Calculated properties

We ran DFT-LDA on CdAg2Br2I2 (No. 1) and found that its directional harmonic mean hole mass ⟨1/mh*⟩⁻¹ is 0.463 m₀.

We ran r2SCAN+rVV10 on C5H5ClCuN3O2 (No. 14) and found that its mh* normal to the bc plane is 6.7 m₀.

When Ti5ScN6 (No. 12) is calculated with r2SCAN meta-GGA, the shear modulus is 196 GPa and the E is 476 GPa.

We ran r2SCAN meta-GGA on Sr2K2TeO6 (No. 12) and found that its Vzz(K) is -4.67 ×10²¹ V/m², its asymmetry parameter η of the K EFG tensor is 0.04, its K quadrupolar coupling constant CQ (absolute value) is 6.81 MHz, its max. NQR freq. (K) is 3.40 MHz, its Vzz(Sr) is 10.7 ×10²¹ V/m² and its asymmetry parameter η of the Sr EFG tensor is 0.32.

When sodalite-type C4A3 is calculated with TASK, the calculated electronic band gap is 6.60 eV.

When Te vacancy in BaWTeO5F2 (P21/c) is calculated with HSE06 hybrid DFT, the transition level (2-/4-) above Ev is 2.84 eV and the transition level (2-/4-) below Ec is 1.70 eV.

When SrGeAs2O8 (No. 12) is calculated with r2SCAN meta-GGA, the elastic constant C44 is 54.8 GPa, the elastic constant C55 is 48.1 GPa, the elastic constant C66 is 52.1 GPa, the elastic constant C15 is -21.6 GPa, the elastic constant C25 is -16.7 GPa and the elastic constant C35 is -16.3 GPa.

When Sn3GaPd4Y2 (No. 115) is calculated with r2SCAN meta-GGA, the lightness (L*) is 76, the a* is 3, the color parameter b* is 12 and the chroma (C*ab) is 12.